RbKC2O2 [Cmcm], +3% uniaxial strain along [010], other dimensions held / mBJ (remark: doubtful) / orientationally averaged effective hole mass (harmonic average): 4.445 m0
C10H10Br2N2 [P-1], at 1 GPa / HISS / theoretical Eg^dir: 2.442 eV
Y6Mg23Ga [Fm-3m] / DFT-r2SCAN / electron-phonon coupling parameter λep: 0.25 / partial λ of the lowest three phonon branches relative to λ_tot: 15 % / SC transition temperature (Tc): 0.00 K / Tc^aniso: 0.00 K / electronic specific heat coefficient γ including electron-phonon enhancement: 40 mJ/(K² mol of formula units) / N_↑(EF) + N_↓(EF): 0.45 per eV per atom
Ca3VN3 [Cmcm] / DFT-r2SCAN / net magnetization: 0.0 μB per atom
RbK2BiSe3 [P213] / DFT-HSE06 / theoretical min. direct gap: 2.99 eV / bandgap calculated with spin–orbit coupling (SOC): 2.59 eV / theoretical minimum direct band gap with spin-orbit coupling: 2.61 eV
AgCuIn2Te4 [I-4], at 4 GPa / DFT-PBEsol / lowest optical phonon frequency at Γ (imaginary shown as negative): 26.93 cm⁻¹
LiCuAl2Se4 [I-4] / DFT-PBEsol / incompressibility: 55 GPa
K2Zr(C2O4)3·2H2O [C2/c] / r2SCAN+rVV10 shifted to the HSE06 gap / index of refraction along b at a wavelength of 589 nm: 1.56 / refractive index at 589 nm for light polarized at 21° to a: 1.59 / refractive index n for 589 nm light polarised at 33° to the c axis: 1.68